| crystal | space group | method | result |
|---|---|---|---|
| Rh5Cu | P-3m1 | HSE06 hybrid DFT | conventional cell volume (6 atoms) 79.86 Å³; volume per atom 13.31 Å³ |
| monoclinic MnCoSi2 | P21, no. 4 | r2SCAN meta-GGA | unit cell volume (8 atoms) 88.88 Å³ |
| TaMn2 Laves phase | - | optB86b-vdW | unit-cell volume 154.9 Å³; number of formula units Z 4 |
| CaHg2As2 | I4/mmm | DFT (PBEsol) | unit cell volume 248.0 Å³; number of atoms in the cell 10 |